{"formula": "Ag2 Cs1 H3", "sg": "P-62m", "xc": "r²SCAN", "density ρ [g/cm3]": 4.63, "E_hull (compound itself excluded from the hull) [meV atom⁻¹]": 94, "cohesive energy Ec [eV/atom]": 2.23}